- Rb2GeCl2F4 in C2/m: r2SCAN meta-GGA ⟨q_Bader⟩(Rb) 0.90 e, ⟨q_Bader⟩(Ge) 2.58 e, ⟨q_Bader⟩(Cl) -0.67 e, ⟨q_Bader⟩(F) -0.76 e
- Y6PdAu5 in Cmmm: r2SCAN meta-GGA ⟨q_Bader⟩(Y) 1.72 e, ⟨q_Bader⟩(Pd) -1.60 e, ⟨q_Bader⟩(Au) -1.74 e
- Rb3Cm(PO4)2 in P-3m1: r2SCAN meta-GGA ⟨q_Bader⟩(Rb) 0.88 e, average Bader charge of Cm 2.24 e, ⟨q_Bader⟩(P) 3.86 e, ⟨q_Bader⟩(O) -1.57 e
- TiPd2CuAu in P21/m: r2SCAN meta-GGA ⟨q_Bader⟩(Ti) 1.57 e, ⟨q_Bader⟩(Pd) -0.47 e, ⟨q_Bader⟩(Cu) 0.05 e, ⟨q_Bader⟩(Au) -0.67 e
- La6FeIn2 in I4/mmm: r2SCAN meta-GGA ⟨q_Bader⟩(La) 0.84 e, ⟨q_Bader⟩(Fe) -1.37 e, ⟨q_Bader⟩(In) -1.82 e
- La4ZnTe3 in Cmmm: r2SCAN+rVV10 ⟨q_Bader⟩(La) 1.46 e, ⟨q_Bader⟩(Zn) -1.61 e, ⟨q_Bader⟩(Te) -1.41 e
- NiTiO3 in R3c: r2SCAN+U ⟨q_Bader⟩(Ni) 1.34 e, ⟨q_Bader⟩(Ti) 2.37 e, ⟨q_Bader⟩(O) -1.24 e
- La6IrI10 in P-1: r2SCAN+rVV10 ⟨q_Bader⟩(La) 1.61 e, ⟨q_Bader⟩(Ir) -2.75 e, ⟨q_Bader⟩(I) -0.69 e
- Ba2InAl4Ge3 in P-4m2: r2SCAN meta-GGA ⟨q_Bader⟩(Ba) 1.22 e, ⟨q_Bader⟩(In) -0.97 e, ⟨q_Bader⟩(Al) 0.93 e, ⟨q_Bader⟩(Ge) -1.73 e
- Rb2CaSn2Se4 in C2/m: r2SCAN+rVV10 ⟨q_Bader⟩(Rb) 0.80 e, ⟨q_Bader⟩(Ca) 1.50 e, ⟨q_Bader⟩(Sn) 0.71 e, ⟨q_Bader⟩(Se) -1.13 e
- K2GeTe4 in P21/c: r2SCAN+rVV10 ⟨q_Bader⟩(K) 0.81 e, ⟨q_Bader⟩(Ge) 0.42 e, ⟨q_Bader⟩(Te) -0.51 e
- SrMoON2 in P21/c: r2SCAN meta-GGA ⟨q_Bader⟩(Sr) 1.60 e, ⟨q_Bader⟩(Mo) 2.38 e, ⟨q_Bader⟩(O) -1.28 e, ⟨q_Bader⟩(N) -1.35 e
- AuSn4Sb2 in C2/m: r2SCAN+rVV10 ⟨q_Bader⟩(Au) -0.89 e, ⟨q_Bader⟩(Sn) 0.41 e, ⟨q_Bader⟩(Sb) -0.37 e
- PtAu6In in Amm2: r2SCAN meta-GGA ⟨q_Bader⟩(Pt) -0.32 e, ⟨q_Bader⟩(Au) -0.11 e, ⟨q_Bader⟩(In) 0.99 e
- HfCoGa in P-62m: r2SCAN meta-GGA ⟨q_Bader⟩(Hf) 1.52 e, ⟨q_Bader⟩(Co) -1.14 e, ⟨q_Bader⟩(Ga) -0.38 e
- Zr6FeCu in I4/mmm: r2SCAN meta-GGA ⟨q_Bader⟩(Zr) 0.48 e, ⟨q_Bader⟩(Fe) -1.39 e, ⟨q_Bader⟩(Cu) -1.27 e
- Mn9Co4Ga11 in Cm: r2SCAN meta-GGA ⟨q_Bader⟩(Mn) 0.40 e, ⟨q_Bader⟩(Co) -0.47 e, ⟨q_Bader⟩(Ga) -0.16 e
- C12H16F4O4 in P-1: r2SCAN+rVV10 ⟨q_Bader⟩(C) 0.54 e, ⟨q_Bader⟩(H) 0.06 e, ⟨q_Bader⟩(O) -1.19 e, ⟨q_Bader⟩(F) -0.68 e
- Na3AmSb2 in P-3m1: r2SCAN+rVV10 ⟨q_Bader⟩(Na) 0.78 e, ⟨q_Bader⟩(Am) 1.26 e, ⟨q_Bader⟩(Sb) -1.80 e
- RbNaNbCl6 in P-31c: r2SCAN+rVV10 ⟨q_Bader⟩(Rb) 0.89 e, ⟨q_Bader⟩(Na) 0.88 e, ⟨q_Bader⟩(Nb) 2.22 e, ⟨q_Bader⟩(Cl) -0.67 e
- LiZr2N3 in Immm: r2SCAN meta-GGA ⟨q_Bader⟩(Li) 0.89 e, ⟨q_Bader⟩(Zr) 2.33 e, ⟨q_Bader⟩(N) -1.85 e
- Rh2IrPd in R-3m: r2SCAN meta-GGA ⟨q_Bader⟩(Rh) 0.05 e, ⟨q_Bader⟩(Ir) -0.03 e, ⟨q_Bader⟩(Pd) -0.07 e
- Ta2NbRh3 in P4/mmm: r2SCAN meta-GGA ⟨q_Bader⟩(Ta) 1.09 e, ⟨q_Bader⟩(Nb) 1.02 e, ⟨q_Bader⟩(Rh) -1.07 e
- CsKCuSb in Cmcm: r2SCAN+rVV10 ⟨q_Bader⟩(Cs) 0.69 e, ⟨q_Bader⟩(K) 0.74 e, ⟨q_Bader⟩(Cu) -0.22 e, ⟨q_Bader⟩(Sb) -1.21 e